Calculated properties

GaAs1−xSbx (x = 0.8125)–AlAs heterointerface grown on In0.3375Al0.6625As(110) by HSE06 + SOC → barrier height for electrons going from GaAs0.1875Sb0.8125 to AlAs 0.0770 eV, barrier height for holes going from GaAs0.1875Sb0.8125 to AlAs 1.31 eV, calculated Eg(GaAs0.1875Sb0.8125) 0.486 eV, calculated Eg(AlAs) 1.88 eV
GaMgLi [Pnma, No. 62] by r2SCAN → atomic volume 17.6 Å^3/atom